Computed values

With PBEsol, we obtain for Mn2BaSb2O [P4/mmm, no. 123] a magnetic moment of 0.00 μB/formula unit.

With r2SCANh, we obtain for BiAc4O4Br [Cmmm, no. 65] a magnetic moment of 0.00 μB/formula unit.

With LDA+U, we obtain for cubic perovskite MnKF3 [Pm-3m, no. 221] a magnetic moment of 0.00 μB/formula unit.

Calculations on Pb2InYb2 [Cmmm, no. 65] with r²SCAN yield a magnetic moment of 0.00 μB/formula unit.

Calculations on Nb3KO8 [Pm-3m, no. 221] with r²SCAN yield a magnetic moment of 0.00 μB/formula unit.

Calculations on Fe4AlGeSi3 [P4mm] with r²SCAN yield a magnetic moment of 0.00 μB/formula unit.

Calculations on Heusler GaNbNi2 with r²SCAN yield a magnetic moment of 0.00 μB/formula unit.

Calculations on HoNi2Si2 [I4/mmm] with r²SCAN (remark: 4f moments left out) yield a magnetic moment of 0.00 μB/formula unit.

With r2SCAN+rVV10, we obtain for La5SbSe4 [I4/mmm, no. 139] a magnetic moment of 0.00 μB/formula unit.

With r²SCAN, we obtain for CoMnGe [P-62m, no. 189] (remark: doubtful: it relaxed to a cell whose proportions differ from the given one's by over 8%) a magnetic moment of 4.72 μB/formula unit.

With PBEsol, we obtain for NiCo2Fe2 [R3m, no. 160] (remark: another spin order may be lower) a magnetic moment of 8.73 μB/formula unit.

Calculations on Pb3Pd9Li8 [R-3m, no. 166] with r²SCAN yield a magnetic moment of 0.00 μB/formula unit.